First-principles data

DFT-HSE06 gives C36H30Cl4O2P2Ti [P-1, triclinic] a calculated min. direct gap of 3.63 eV and a calculated band gap with SOC of 3.63 eV.